Computed values

Crystal & Space group & Theory & Remark & Magnetic moment per formula unit [μB] \\
\hline
Sr2Mo2Ni15 & R-3m & r²SCAN & - & 6.05 \\
RuPt2AgCu4 & R-3m & TM & another spin order may be lower & 2.10 \\
Co1 In1 Pd1 Sc1 & F$\bar{4}$3m & LDA & - & 0.00 \\
MgTi16Fe15 & Fm-3m & r²SCAN & - & 0.00 \\
Cu2CdGeSe3S & Cm & r²SCAN & - & 0.00 \\
Cr3 Cu2 S8 Sb1 & R$\bar{3}$m & r²SCAN & - & 0.00 \\
ZnFeNiO4 & Imma & optB88-vdW & - & 0.00 \\
F1 N3 O1 Si3 & Pm & r²SCAN & - & 0.00 \\
Cu1 Nb1 Re2 S4 & P$\bar{1}$ & PBE & - & 0.00 \\
sodium hexafluorohafnate & P4$_{2}$/mnm & r²SCAN & - & 0.00 \\
Co2 Mn1 & Cmmm & r²SCAN & - & 6.90 \\
Li2 Mn1 O7 P2 & C2/c & r²SCAN & - & 0.00 \\
As1 O4 W1 & Pmm2 & r2SCAN+rVV10 & - & 0.35 \\
Fe1 Mn1 Ni4 Pt2 & Pmm2 & TPSS & another spin order may be lower & 10.09 \\
iron(II) oxide & I4/mmm & r2SCAN+U & - & 0.00 \\
pyrite-type NiSe2 & Pa-3 & r2SCANh & in its own antiferromagnetic order & 0.00 \\
mercurous nitrate & P2$_{1}$ & rev-vdW-DF2 & - & 0.00 \\
NiAs-type MgSe & P63/mmc & HSE06 & - & 0.00 \\
cubic SrF2 & Fm-3m & r²SCAN & - & 0.00 \\
Al1 Ca3 & Pm$\bar{3}$m & r²SCAN & - & 0.81 \\
Li4CrO4 & Cmcm & r2SCAN+U & the magnetic order is undecided & 2.00 \\
CaTl2Pb & P4/mmm & r²SCAN & - & 0.00 \\
Cu2 O6 Sc1 Ta1 & R3 & PBEsol & doubtful; another spin order may be lower & 1.98 \\
CsCl-type HfCo & - & PW91 & not the ground state; doubtful & 0.47 \\
Cu3 K1 Ni3 O28 P8 Sc1 & P2 & HSEsol & the magnetic order is undecided & 1.00 \\
C4 K1 & Immm & r2SCAN+rVV10 & - & 0.00 \\
CaPd6CdC & F-43m & r²SCAN & - & 0.00 \\
normal spinel cobalt gallate & - & r2SCAN+U & - & 0.00 \\
O7 Si2 Tl2 & C2/m & r²SCAN & - & 0.00 \\
V2Mn4Al3C3 & C2/c & r²SCAN & - & 0.00 \\
Mg3UN4 & I4/mmm & PBE & - & 0.00 \\
Cu2GeTe2Se & Cc & r2SCAN+rVV10 & - & 0.00 \\